| compound | symmetry | system | theory | remark | mean outward shift of the defect site's first shell of neighbours [Å] | largest shift of a host atom [Å] |
|---|---|---|---|---|---|---|
| palladium gold telluride (Pd3AuTe8) | C2/m, #12 | neutral Au_Pd (site 2 of 2), cell size N_atoms = 36 | DFT (r2SCAN) | doubtful: the cell, or its vacuum, may be too small for this result | 0.115 | 0.307 |
| Na2HOBr | P2_1/m, #11 | neutral V_H, cell size N_atoms = 30 | DFT (r2SCAN) | - | 0.090 | 0.168 |
| TaNb2Mo3 intermetallic | Pmma, #51 | neutral Nb_Ta, cell size N_atoms = 24 | DFT (r2SCAN) | - | -0.003 | 0.010 |
| SrCa2YSe4 | P2/m | neutral Y-on-Ca antisite (site 1 of 2), 32-atom cell | DFT (r2SCAN) | - | -0.037 | 0.056 |
| titanium silver sulfide (Ti3Ag3S8) | R-3m, #166 | neutral V_S (next to 2 Ag and 2 Ti), cell size N_atoms = 28 | DFT (r2SCAN) | - | 0.293 | 0.626 |
| cesium bismuth chloride (Cs2BiCl5) | I4mm, #107 | neutral V_Cs, cell size N_atoms = 32 | DFT (r2SCAN) | - | 0.106 | 0.158 |
| Al2B5N7 | Cm, #8 | neutral V_B (site 1 of 3), cell size N_atoms = 42 | rVV10 | - | 0.175 | 0.292 |
| ordered TaWS1.5Se2.5 | P3m1, #156 | neutral S_W (site 2 of 2), cell size N_atoms = 36 | r²SCAN+rVV10 | - | 0.093 | 0.171 |
| ordered Cd0.5Hg0.5S0.75Te0.25 | Pm, #6 | neutral Te_S (site 2 of 3), cell size N_atoms = 32 | DFT (r2SCAN) | - | 0.216 | 0.251 |
| ordered Hf0.25Ti0.75Si | Pmc2_1, #26 | neutral V_Hf, cell size N_atoms = 32 | DFT (r2SCAN) | - | -0.119 | 0.158 |
| RhAl6Ge2 | P31m | neutral Rh-on-Ge antisite, 54-atom cell | DFT (r2SCAN) | - | -0.211 | 0.379 |
| Y3Rh2AuZn3 intermetallic | P31m, #157 | neutral V_Rh, cell size N_atoms = 27 | DFT (r2SCAN) | - | 0.043 | 0.084 |
| AsS | C2/m, #12 | neutral V_S, cell size N_atoms = 36 | rVV10 | - | -0.163 | 0.169 |
| ZrS2I2 | C2/m, #12 | neutral V_Zr, cell size N_atoms = 30 | r²SCAN+D3(BJ) | - | -0.070 | 0.448 |
| zirconium platinum germanide (Zr6PtGe2) | P31m, #157 | neutral V_Zr (4-fold site), cell size N_atoms = 27 | DFT (r2SCAN) | - | -0.101 | 0.300 |
| Tl2Se2O5 | P1 | neutral Tl vacancy (5-fold site), 27-atom cell | hybrid DFT (HSE06) | - | 0.562 | 1.605 |
| InGaAl3P5 | P1 | neutral Al vacancy (site 2 of 3), 40-atom cell | DFT (r2SCAN) | - | 0.022 | 0.125 |
| Sn4Ge2STe5 | P3m1, #156 | neutral V_Sn (site 1 of 4), cell size N_atoms = 36 | DFT (r2SCAN) | - | 0.570 | 0.573 |
| ordered Zr0.5Ti0.5Ge0.5Si1.5 | C222_1, #20 | neutral V_Si (14-fold site), cell size N_atoms = 36 | DFT (r2SCAN) | - | -0.015 | 0.102 |
| RhPd2In4 intermetallic | I4/mmm, #139 | neutral Rh_Pd, cell size N_atoms = 28 | DFT (r2SCAN) | - | -0.029 | 0.033 |